AlPd2 in I4/mmm, at the lattice parameters of AlAu2 | DFT (LDA) | near-Fermi-level density of states (DOS, window half-width ≈ 0.2 eV): 0.447 states/eV per atom | average vF: 6.942 10⁵ m/s
Ga2Al2N3Sb in P3m1, at a pressure of 5 GPa | WC | near-Fermi-level density of states (DOS, window half-width ≈ 0.2 eV): 0.150 states/eV per atom
ZrIr6Al in P4/mmm | DFT (LDA) | near-Fermi-level density of states (DOS, window half-width ≈ 0.2 eV): 0.874 states/eV per atom
Y2Au4In3 in P-3m1 | vdW-DF3-opt1 | near-Fermi-level density of states (DOS, window half-width ≈ 0.2 eV): 0.374 states/eV per atom
LaCoAl6 in P4/mmm, at the lattice parameters of LaCoGa6 | hybrid DFT (HSE06) | near-Fermi-level density of states (DOS, window half-width ≈ 0.2 eV): 0.320 states/eV per atom | arithmetic mean of the Voigt and Reuss shear moduli: 59.88 GPa | E_Hill: 150.1 GPa | C11: 181.7 GPa | C12: 46.03 GPa | C13: 64.84 GPa
ScTa2Ga4 in I4/mmm | LDA+SOC | near-Fermi-level density of states (DOS, window half-width ≈ 0.2 eV): 0.386 states/eV per atom
D022 VPt3 | MS2 | near-Fermi-level density of states (DOS, window half-width ≈ 0.2 eV): 0.802 states/eV per atom | average vF: 3.899 10⁵ m/s | spin polarization P close to the Fermi level: 33.34 % | highest spin magnetic moment among all atomic sites: 1.171 Bohr magnetons [lab value: VPt3 (phase not stated): ordered moment 1 μB (for V, 1.7 K, atomically ordered)]
Hf6Ga2C in P4/mmm | rev-vdW-DF2 | near-Fermi-level density of states (DOS, window half-width ≈ 0.2 eV): 0.764 states/eV per atom
In3AsS2 in Immm | DFT (r2SCAN) | near-Fermi-level density of states (DOS, window half-width ≈ 0.2 eV): 0.253 states/eV per atom
Ti2Mg in Cmcm, at the lattice parameters of Ti2In | DFT (PBEsol) | near-Fermi-level density of states (DOS, window half-width ≈ 0.2 eV): 1.459 states/eV per atom
Pd2AlPb3 in Fmm2, at the lattice parameters of Pd2InPb3 | DFT (PBEsol) | near-Fermi-level density of states (DOS, window half-width ≈ 0.2 eV): 0.413 states/eV per atom | arithmetic mean of the Voigt and Reuss shear moduli: 22.36 GPa | E_Hill: 60.24 GPa | Poisson's ratio (Voigt–Reuss–Hill average): 0.347 | aggregate compressional wave velocity VP: 2.978 km s⁻¹ | speed of sound (shear waves, polycrystal): 1.440 km s⁻¹
LuTi2Ir2 in I4/mmm | DFT (PBEsol) | near-Fermi-level density of states (DOS, window half-width ≈ 0.2 eV): 0.909 states/eV per atom
Ca2MgNi4Al3 in P-4m2 | DFT (r2SCAN) | near-Fermi-level density of states (DOS, window half-width ≈ 0.2 eV): 0.509 states/eV per atom
Hf3Ti3CoSeS in P-6, +1.6% biaxial strain in the (0001) plane, other dimensions held | TM | near-Fermi-level density of states (DOS, window half-width ≈ 0.2 eV): 0.624 states/eV per atom
Sc3Au2Cu in P4/mmm | MVS | near-Fermi-level density of states (DOS, window half-width ≈ 0.2 eV): 0.684 states/eV per atom
Ca2LaO3 in P-3m1 | DFT (r2SCAN) | near-Fermi-level density of states (DOS, window half-width ≈ 0.2 eV): 0.214 states/eV per atom | arithmetic mean of the Voigt and Reuss shear moduli: 74.03 GPa | E_Hill: 184.0 GPa | C11: 208.7 GPa | C12: 62.92 GPa | C13: 77.97 GPa
YPt2B2C in I4/mmm, -2% uniaxial strain parallel to [001] | DFT (r2SCAN) | near-Fermi-level density of states (DOS, window half-width ≈ 0.2 eV): 0.333 states/eV per atom | strain energy Es: 5.175 meV per atom | applied uniaxial stress (σ > 0 for tension): -6.188 GPa
ScTe in P63/mmc, -0.75% biaxial strain in the (10-10) plane | DFT (PBEsol) | near-Fermi-level density of states (DOS, window half-width ≈ 0.2 eV): 0.528 states/eV per atom | strain energy Es: 0.932 meV per atom | avg. in-plane stress (+ = tension): -0.723 GPa
Sr2Sn2Bi(110) surface in Cmmm, d_slab = 4.4 Å | DFT (PBEsol) | near-Fermi-level density of states (DOS, window half-width ≈ 0.2 eV): 1.133 states/eV per atom
Co2Sn3Pb in Fmm2 | hybrid DFT (HSE06) | near-Fermi-level density of states (DOS, window half-width ≈ 0.2 eV): 0.336 states/eV per atom
ScMoSnN in P-6m2 | DFT (LDA) | near-Fermi-level density of states (DOS, window half-width ≈ 0.2 eV): 0.415 states/eV per atom
Zr5MoSi4 in P4/m | DFT (r2SCAN) | near-Fermi-level density of states (DOS, window half-width ≈ 0.2 eV): 0.451 states/eV per atom
Ti4Pt2Si3Ge in Amm2 | LAK | near-Fermi-level density of states (DOS, window half-width ≈ 0.2 eV): 0.556 states/eV per atom
Ru2NiAl3 in P-3m1 | revTPSS | near-Fermi-level density of states (DOS, window half-width ≈ 0.2 eV): 0.231 states/eV per atom
Y2Sc2O in P4/mmm, at a pressure of 8 GPa | WC | near-Fermi-level density of states (DOS, window half-width ≈ 0.2 eV): 0.973 states/eV per atom
Rh2AuGe in Fm-3m | hybrid DFT (HSE06) | near-Fermi-level density of states (DOS, window half-width ≈ 0.2 eV): 0.245 states/eV per atom | average vF: 7.110 10⁵ m/s
Ta2HfW5 in P-4m2 | hybrid DFT (HSE06) | near-Fermi-level density of states (DOS, window half-width ≈ 0.2 eV): 0.607 states/eV per atom
VMo2SiN2 in P4mm | BEEF-vdW | near-Fermi-level density of states (DOS, window half-width ≈ 0.2 eV): 0.648 states/eV per atom
Y4InZn in P4/mmm | WC | near-Fermi-level density of states (DOS, window half-width ≈ 0.2 eV): 1.143 states/eV per atom
Sr2SnPbSi in Pm, at the lattice parameters of Sr2SnSiGe | DFT (r2SCAN) | near-Fermi-level density of states (DOS, window half-width ≈ 0.2 eV): 0.285 states/eV per atom
LaYP2 in R-3m | DFT (PBEsol) | near-Fermi-level density of states (DOS, window half-width ≈ 0.2 eV): 0.123 states/eV per atom
SrAuCuSi2 in I-4m2, +1.6% uniaxial strain along [001], other dimensions held | DFT (LDA) | near-Fermi-level density of states (DOS, window half-width ≈ 0.2 eV): 0.316 states/eV per atom